- Lu2ZrO5 in Cmcm, at 600 K: r2SCAN frequency below which heat is carried in 100 nm grains (50%) 72 cm-1, frequency below which heat is carried in 100 nm grains (90%) 295 cm-1